Computed values

[dielectric-dependent PBE0] a-In2Ti2O7/4H-SiC stack (remark: a learned potential made the glass): computed insulator gap = 4.403 eV
[dielectric-dependent PBE0] a-Nb0.6Y0.4O1.8N0.2/4H-SiC stack (remark: a learned potential made the glass): computed insulator gap = 4.615 eV